Calculated properties

- Y5AlTe4 (space group I4/m, #87): r2SCAN unit cell volume 584.6 Å³, number of formula units Z 2
- Ta3V2Si3C (space group P63/mcm): r2SCAN unit cell volume 239.8 Å³, number of formula units Z 2, volume per atom 13.32 Å³
- CdSn2ZnO4 (space group Cmmm, #65): r2SCAN unit cell volume 232.0 Å³, number of formula units Z 2, volume per atom 14.50 Å³
- Mg2Pd (space group I4/mcm, #140): PET-OMAD-S (machine-learned potential) unit cell volume (Z = 4) 224.7 Å³, volume per atom 18.73 Å³
- CrRh4 (space group I4/mmm, #139): HSE06 unit cell volume 130.6 Å³, number of formula units Z 2
- BaRa2In3Si3H3 (space group R3): PBEsol unit cell volume (hexagonal axes, 36 atoms) 838.6 Å³
- Fe2TiGa (space group Fm-3m, #225): r2SCAN unit cell volume (Z = 4) 211.8 Å³
- PbZnTe2 (space group P3m1, #156): PBE unit cell volume (Z = 3) 450.8 Å³
- CaOF (space group C2/m, #12): PBEsol+D3(BJ)-ATM unit cell volume (12 atoms) 151.6 Å³
- YbSc3(BO3)4 (space group P-1): r2SCAN unit cell volume (Z = 1) 207.2 Å³
- rock-salt ZnO (space group Fm-3m): revPBE unit cell volume 81.78 Å³, number of formula units Z 4, volume per atom 10.22 Å³
- NbW (space group Fd-3m, #227): PET-OMat-S (machine-learned potential) unit cell volume 273.2 Å³, number of atoms in the cell 16
- GdLuAu2Si2 (space group P-6m2, #187): r2SCAN unit cell volume (6 atoms) 119.3 Å³, volume per atom 19.88 Å³
- Ti3Co (space group C2/m): MACE-MPA-0 (machine-learned potential) unit cell volume 118.1 Å³, number of atoms in the cell 8
- ScZrIn (space group I4mm): PBEsol unit cell volume (6 atoms) 132.8 Å³, volume per atom 22.13 Å³
- Sr2FeI6 (space group Fm-3m, #225): PET-OMat-S (machine-learned potential) unit cell volume 1282 Å³, number of formula units Z 4